{"compound": "ZnAt₂", "space_group": "I4̄2d", "method": "rev-vdW-DF2", "unit-cell volume [Å³]": 490.8, "number of atoms in the cell": 12, "volume per atom [Å³]": 40.90}
{"compound": "Ni₂CoFeV₁₂", "space_group": "Fm3̄", "method": "PBEsol", "unit-cell volume (Z = 4) [Å³]": 777.1}
{"compound": "BiLaSrBaO₆", "space_group": "P1̄", "method": "r2SCAN", "unit-cell volume [Å³]": 330.2, "number of formula units Z": 2}
{"compound": "ilmenite cadmium titanate", "method": "HSE06", "unit-cell volume (hexagonal axes) [Å³]": 353.4, "number of formula units Z": 6, "volume per atom [Å³]": 11.78}
{"compound": "TiZr₂Pb₃O₉", "space_group": "P3m1", "method": "r2SCAN", "unit-cell volume (15 atoms) [Å³]": 208.9}
{"compound": "Hf3Pd5", "space_group": "P4/mmm", "method": "r2SCAN", "unit-cell volume (Z = 1) [Å³]": 137.3}
{"compound": "Zn₃HgCd₂S₆", "space_group": "P3m1", "method": "Stillinger-Weber (force field)", "unit-cell volume [Å³]": 266.4, "number of atoms in the cell": 12}
{"compound": "InAlTe3", "space_group": "Cc", "method": "r2SCAN", "unit-cell volume [Å³]": 700.2, "number of formula units Z": 4, "volume per atom [Å³]": 35.01}
{"compound": "Ga5Al3N8", "space_group": "P3m1", "method": "PBEsol", "unit-cell volume [Å³]": 176.6, "number of formula units Z": 1}
{"compound": "Ti₃RuNb₂", "space_group": "P6₃/mmc", "method": "PBEsol", "unit-cell volume [Å³]": 195.3, "number of atoms in the cell": 12}
{"compound": "Sn3Si5C6Ge2", "space_group": "P3m1", "method": "rev-vdW-DF2", "unit-cell volume [Å³]": 242.2, "number of formula units Z": 1}
{"compound": "indium(III) bromide", "space_group": "P3̄", "method": "r2SCAN", "unit-cell volume [Å³]": 1764, "number of atoms in the cell": 56, "volume per atom [Å³]": 31.50}
{"compound": "wurtzite MgO", "space_group": "P63mc", "method": "r2SCAN", "unit-cell volume (Z = 2) [Å³]": 47.14}
{"compound": "Ni2InSb", "space_group": "Pmn21", "method": "PBE", "unit-cell volume [Å³]": 137.3, "number of formula units Z": 2, "volume per atom [Å³]": 17.16}
{"compound": "Al₄GaInP₂As₄", "space_group": "Cm", "method": "PBEsol", "unit-cell volume (24 atoms) [Å³]": 545.8}
{"compound": "MgPO₃", "space_group": "R3̄", "method": "r2SCAN", "unit-cell volume (hexagonal axes) [Å³]": 282.0, "number of atoms in the cell": 30}
{"compound": "Zn₂AgY", "space_group": "Fm3̄m", "method": "PET-OMat-S (machine-learned potential)", "unit-cell volume (Z = 4) [Å³]": 300.2, "volume per atom [Å³]": 18.76}
{"compound": "PdAuSrSi₂", "space_group": "I4̄m2", "method": "HSE06", "unit-cell volume (Z = 2) [Å³]": 191.0}
{"compound": "Mn₂EuAs₂", "space_group": "P3̄m1", "method": "r2SCAN", "remark": "not the ground state; doubtful", "unit-cell volume [Å³]": 114.3, "number of atoms in the cell": 5, "volume per atom [Å³]": 22.86}
{"compound": "Ba3HfZr2O9", "space_group": "Cmmm", "method": "SevenNet-l3i5 (machine-learned potential)", "unit-cell volume [Å³]": 456.7, "number of formula units Z": 2}
{"compound": "BiIrOS2", "space_group": "C2/m", "method": "r²SCAN+D4", "unit-cell volume (20 atoms) [Å³]": 333.2}
{"compound": "AlCo₄Ti₅", "space_group": "P4/mmm", "method": "EAM (force field)", "remark": "doubtful: it relaxed to a cell whose proportions differ from the given one's by over 8%", "unit-cell volume (10 atoms) [Å³]": 148.1}
{"compound": "Ti2NbC2Si", "space_group": "P-6m2", "method": "MS-B86bl", "unit-cell volume [Å³]": 148.1, "number of atoms in the cell": 12}
{"compound": "WGaBiO₆", "space_group": "P31c", "method": "r2SCAN", "unit-cell volume (18 atoms) [Å³]": 233.3}
{"compound": "Sn3SeTe2", "space_group": "P-3m1", "method": "rev-vdW-DF2", "unit-cell volume (6 atoms) [Å³]": 183.4, "volume per atom [Å³]": 30.57}
{"compound": "Pt₂V₂S₆TeSe", "space_group": "Cm", "method": "HSE06+D3(BJ)", "unit-cell volume (24 atoms) [Å³]": 438.5}
{"compound": "ZrNiPb", "space_group": "F-43m", "method": "r²SCAN+rVV10", "unit-cell volume (12 atoms) [Å³]": 235.2}
{"compound": "delafossite CuLaO₂", "method": "PET-MAD-S 1.6+D3(BJ) (machine-learned potential)", "unit-cell volume (hexagonal axes, Z = 3) [Å³]": 213.1, "volume per atom [Å³]": 17.76}
{"compound": "CoMn", "space_group": "Pm3̄m", "method": "SevenNet-0 (machine-learned potential)", "unit-cell volume [Å³]": 21.51, "number of formula units Z": 1, "volume per atom [Å³]": 10.75}
{"compound": "Nb₂PS₂", "space_group": "P6₃/mmc", "method": "r²SCAN+rVV10", "unit-cell volume [Å³]": 177.2, "number of atoms in the cell": 10}
{"compound": "Li2PdCl6", "space_group": "P-31m", "method": "r²SCAN+rVV10", "unit-cell volume [Å³]": 176.5, "number of atoms in the cell": 9}
{"compound": "AlB2-type zirconium diboride", "space_group": "P6/mmm", "method": "r2SCAN", "unit-cell volume [Å³]": 30.87, "number of atoms in the cell": 3, "volume per atom [Å³]": 10.29}